Calculated properties

At the r2SCAN level, LaIn in P4/mmm, no. 123 shows a compression modulus of 47 GPa.
According to r2SCAN+rVV10 with HSE06 band edges, Ge(100) [Fd3̄m] grown on ZnGa₂O₄(100) [Fd3̄m] has a hole barrier from Ge into ZnGa₂O₄ of 3.62 eV and an electron barrier from ZnGa₂O₄ into Ge of -0.12 eV.
According to r2SCAN, Ra₄ScWReO₁₂ in R3m, no. 160 has a d_NN(Re–O) of 1.82 Å, a d_NN(W–O) of 1.83 Å, a d_NN(Sc–O) of 2.08 Å and a d_NN(Ra–O) of 2.83 Å.
At the r2SCAN with HSE06 band edges level, an O vacancy defect in HgCdO₂ in R3̄m, no. 166 (in equilibrium with the competing phases the host would decompose into) (remark: further charges may be stable) shows a formation energy (E_F = E_g/2) of 0.69 eV.